Simulation summary

With r²SCAN+rVV10, we obtain for the (10-17) surface of SrCaSeS in R3m (ending in half a plane of Se over Ca, from the bulk band edges) a CBM depth below vacuum of 2.73 eV. With PBEsol, we obtain for a P-on-Te substitution (P_Te) (next to 2 Bi, 3 In and 1 Sb) in BiIn2SbTe4 in P2/m (substituted fraction x = 1/16) (remark: doubtful) a ΔE_sub of 0.57 eV. With r²SCAN+rVV10 with HSE06 band edges, we obtain for a Ga vacancy (V_Ga) in InGaS3 (indium gallium sulfide) in Cmc2_1 (remark: further charges may be stable) an emission bandwidth at 300 K for electron capture by a center of charge 0 of 0.37 eV. With HSE06, we obtain for KLiCuBr4 (potassium lithium copper bromide) in P-1 a computed energy gap of 2.06 eV. Calculations on Cd2S3Te3Zn4 in P3m1 with HSE06 yield a computed direct gap Eg,dir of 0.803 eV. Calculations on In2B4PSb5 in P3m1 (+1.5% biaxial strain in the (0001) plane) with rev-vdW-DF2 (remark: doubtful) yield a strain energy per atom of 4.597 meV atom⁻¹. Calculations on CaCuO2 (calcium copper oxide) in P4/mmm (+3% (100) biaxial strain, out-of-plane dimension fixed) with PBEsol yield a lowest q = 0 optical phonon frequency ν_opt (minus sign if imaginary) of -51.81 1/cm. Calculations on CdSn2Se2Te in Fmm2 (on the lattice of GeSn2Se2Te) with LDA yield an electronic DOS in a window of about ±0.2 eV centered on the Fermi energy of 0.213 states/eV per atom.